DFT results

When Fe4AuGeC2 (P-6m2, hexagonal) is calculated with DFT (PBEsol), the cell volume V (Z = 1) is 85.96 Å³.
When Sr2RuMnO6 (I4/m, tetragonal) is calculated with PBE+U, the cell volume V (20 atoms) is 248.8 Å³.
We ran PET-MAD-S 1.6 (machine-learned potential) on TiPtAl2 (P3m1, trigonal) and found that its cell volume V (Z = 1) is 62.49 Å³.
When ReB2-type tungsten diboride is calculated with DFT (r2SCAN), the cell volume V is 57.30 Å³ and the number of formula units Z is 2.
We ran r2SCAN+rVV10 on lithium metaborate (LiBO2) (Aem2, orthorhombic) and found that its cell volume V is 145.9 Å³, its number of formula units Z is 4 and its volume per atom is 9.120 Å³.
When InAl3N2P2 (P3m1, trigonal) is calculated with PET-OMat-S (machine-learned potential), the cell volume V is 130.7 Å³ and the number of atoms in the cell is 8.
When RbLaPt4 (Pmma) is calculated with r2SCAN+rVV10, the cell volume V is 241.4 Å³ and the number of formula units Z is 2.
We ran DFT (r2SCAN) on Ca2Ge2Bi (P4/mbm, tetragonal) and found that its cell volume V (10 atoms) is 257.4 Å³ and its volume per atom is 25.74 Å³.